First-principles data

With r2SCAN+U, we obtain for MnTa2O6 (P-31m) a unit cell volume of 108.8 Å³ and a number of formula units Z of 1.